Simulation summary

formula	space group	system	theory	remark	calculated band gap [eV]	lab value
Bi6MgO8(SO4)2	C2	-	DFT (r2SCAN)	-	3.57	-
VOCl	Pmmn	-	hybrid DFT (HSE06)	-	3.03	band gap = 2.0 eV (bulk)
Ni8Bi2P	Immm	-	HISS	-	0.00	-
M-carbon (C)	-	-	HSE06@PBE	-	4.67	C (diamond, Fd-3m): band gap = 5.4 eV (300 K)
TaNiCo2Cu2	Imm2	-	hybrid DFT (HSE06)	doubtful: the cell isn't fully relaxed	0.00	-
ScZrZn	I4mm	-	DFT (r2SCAN)	-	0.00	-
MgBeZn2Se4	Ama2	-	PBE0	-	3.65	-
Zn8In2O11	Immm	-	hybrid DFT (HSE06)	-	2.21	-
Ti8MoGa2	Immm	-	DFT (r2SCAN)	-	0.00	-
ZrS2O6	P-3m1	-	HSE06+D3	doubtful: it relaxed to a cell whose proportions differ from the given one's by over 8%	5.10	-
HfSeTe	P2_1/m	-	HSE06+D3(BJ)	-	0.32	-
In5N4As	I-4m2	-	HSE12s	-	0.00	-
CaZr2SeO8	Cmmm	in the CaZr2TeO8 lattice	hybrid DFT (HSE06)	-	2.60	-
Cu4S	P-42_1c	-	HISS	-	0.00	-
BaPbSe2	I4_1/amd	-	r2SCAN+rVV10	-	1.94	-
BiGaGe7O18	P-42_1m	-	hybrid DFT (HSE06)	-	0.56	-